Calculated properties

BiOF (space group Pbcm) by r²SCAN → formation energy -1.95 eV per atom
Li6BeO4 (space group P-4m2) by r²SCAN → formation energy -2.02 eV per atom